First-principles data

2H-SiC in P6_3mc, #186, initially wurtzite
functional: LDA (VWN)
remark: doubtful: it includes the strain energy of another functional's geometry
E − EZB: 2.19 meV per atom

NaCl-type ZnS
functional: PET-OMAD-S (machine-learned potential)
E − EZB: 270.0 meV per atom

BN in Fmm2, #42
functional: r2SCAN+rVV10
remark: doubtful: it includes the strain energy of another functional's geometry
E − EZB: -22.02 meV per atom

wurtzite HgS in P63mc
functional: PBE
remark: doubtful: it includes the strain energy of another functional's geometry
E − EZB: 3.01 meV per atom

wurtzite CdSe in P63mc
functional: Stillinger-Weber (force field)
E − EZB: 0.00 meV per atom